DFT results

## CaAg2Ga5 (Immm)
DFT-r2SCAN results
absorption cross section per unit volume of a small sphere in water from 400 to 700 nm: 11 μm²/μm³
absorption cross section per unit volume of a small sphere in water from 700 to 1350 nm: 3.0 μm²/μm³